Al2Te3 (Cm); HSE06; computed electronic band gap: 1.57 eV [observed: Al2Te3 (phase not stated): band gap = 2.5 eV]